First-principles data

Cu$_8$GeSe$_6$ [Cc] | DFT-r2SCAN | EFG V$_{zz}$ (Ge): 1.49 ×10²¹ V/m² | germanium electric field gradient (EFG) asymmetry parameter: 0.82 | absolute value of eQV_zz/h at the germanium nucleus: 7.05 MHz | highest nuclear quadrupole resonance frequency of germanium: 1.11 MHz
BaSr2Ag [Pnma] | DFT-r2SCAN | EFG V$_{zz}$ (Ba): 4.39 ×10²¹ V/m² | barium electric field gradient (EFG) asymmetry parameter: 0.92 | absolute value of eQV_zz/h at the barium nucleus: 25.0 MHz | highest nuclear quadrupole resonance frequency of barium: 14.2 MHz | EFG V$_{zz}$ (Sr): 2.40 ×10²¹ V/m² | strontium electric field gradient (EFG) asymmetry parameter: 0.80